According to r2SCAN, FeCuAl2 (I4/mmm) has a volume of the unit cell (Z = 2) of 102.2 Å³.
According to r2SCAN, low quartz (O2Si) has a unit cell volume of 113.6 Å³ and a number of atoms in the cell of 9.